First-principles data

Task: estimate the r2SCAN result for Y$_5$GaS$_4$ (I4/m).
Answer: energy above hull 0.0 meV/atom, cohesive energy 5.52 eV/atom, states at Fermi level 0.29 per eV per atom, unenhanced Sommerfeld coefficient 6.8 mJ/(mol K²) and density 4.82 g/cm³

Q: What does r2SCAN+rVV10 give for CsEuHgTe$_3$ (Cmcm)?
A: The energy above hull is 15 meV/atom, the cohesive energy is 3.00 eV/atom, the states at Fermi level is 0.58 per eV per atom, the unenhanced Sommerfeld coefficient is 8.16 mJ/(mol K²), the density is 6.37 g/cm³ and the formation energy with spin-orbit coupling is -1.111 eV/atom.

Q: What does r2SCAN give for Ca4MgZn5 (P4/mmm)?
A: The energy above hull is 71 meV/atom, the cohesive energy is 1.93 eV/atom, the states at Fermi level is 0.57 per eV per atom, the unenhanced Sommerfeld coefficient is 13.4 mJ/(mol K²) and the density is 3.70 g/cm³.

Task: estimate the PBEsol+DMFT result for full-Heusler ZrCo2Ga (Fm-3m).
Answer: electronic heat capacity coefficient γ 24.120 mJ/(mol K²)

Task: estimate the r2SCAN result for LaAu$_6$Zn$_6$ (Immm).
Answer: energy above hull 14 meV/atom, cohesive energy 2.96 eV/atom, states at Fermi level 0.27 per eV per atom, unenhanced Sommerfeld coefficient 8.5 mJ/(mol K²), density 12.74 g/cm³ and formation energy with spin-orbit coupling -0.401 eV/atom

Q: What does r2SCAN give for TiPdCd (P4/nmm)?
A: The energy above hull is 0.0 meV/atom, the cohesive energy is 3.71 eV/atom, the states at Fermi level is 0.62 per eV per atom, the unenhanced Sommerfeld coefficient is 4.38 mJ/(mol K²) and the density is 8.57 g/cm³.

Q: What does r2SCAN+rVV10 give for Ca$_3$Bi$_5$ (I-4m2)?
A: The energy above hull is 90 meV/atom, the cohesive energy is 3.05 eV/atom, the states at Fermi level is 0.43 per eV per atom, the unenhanced Sommerfeld coefficient is 8.08 mJ/(mol K²), the density is 7.95 g/cm³ and the formation energy with spin-orbit coupling is -0.617 eV/atom.

Task: estimate the r2SCAN result for Er$_3$Cu$_4$Sn$_4$ (C2/m) (remark: 4f levels left out).
Answer: energy above hull 17 meV/atom, states at Fermi level 0.21 per eV per atom, unenhanced Sommerfeld coefficient 5.3 mJ/(mol K²), density 9.25 g/cm³ and formation energy with spin-orbit coupling -0.542 eV/atom